With r2SCAN with HSE06 band edges, we obtain for F_i in ScInF4 (C2/c) a zero-phonon line for electron capture in charge state 0 of 2.49 eV, a classical energy barrier to non-radiative electron capture by the defect in charge state 0 of 0.24 eV, a PL band maximum ħω_max for radiative capture of a CBM electron in charge state 0 of 1.13 eV and a spectral width of the emission at T = 300 K (e⁻ capture, initial q = 0) of 0.69 eV. With r2SCAN+rVV10, we obtain for Rb2NaVSe4 (Fddd) a ⟨q_Bader⟩(Rb) of 0.82 e, a ⟨q_Bader⟩(Na) of 0.84 e, a ⟨q_Bader⟩(V) of 1.43 e and a ⟨q_Bader⟩(Se) of -0.98 e.